Computed values

We ran r2SCAN+rVV10 on amorphous La50Nb19Si17Bi14 oxide (remark: a learned potential made the glass) and found that its harmonic specific heat at 500 K is 0.415 J/(g K) and its harmonic specific heat at 600 K is 0.428 J/(g K).
When Si₀.₅₃Al₀.₂₄B₀.₁₈Zr₀.₀₅O₁.₂₆N₀.₃₅ glass is calculated with r2SCAN+rVV10 (remark: a learned potential made the glass), the harmonic specific heat at 100 K is 0.237 J/(g K), the harmonic specific heat at 150 K is 0.387 J/(g K), the harmonic specific heat at 200 K is 0.518 J/(g K), the harmonic specific heat at 250 K is 0.630 J/(g K), the harmonic specific heat at room temperature is 0.725 J/(g K) and the harmonic specific heat at 400 K is 0.867 J/(g K).
We ran r2SCAN+rVV10 on Ge₄₀As₁₇Se₄₃ glass (at.%) (remark: a learned potential made the glass) and found that its harmonic specific heat at 500 K is 0.323 J/(g K) and its harmonic specific heat at 600 K is 0.325 J/(g K).
We ran r2SCAN+rVV10 on HfO₂–Y₂O₃–SiO₂ glass (72.8 mol% HfO₂, 15.6 mol% Y₂O₃, 11.6 mol% SiO₂) (remark: a learned potential made the glass) and found that its harmonic specific heat at 100 K is 0.133 J/(g K), its harmonic specific heat at 150 K is 0.199 J/(g K), its harmonic specific heat at 200 K is 0.251 J/(g K), its harmonic specific heat at 250 K is 0.289 J/(g K), its harmonic specific heat at room temperature is 0.317 J/(g K) and its harmonic specific heat at 400 K is 0.354 J/(g K).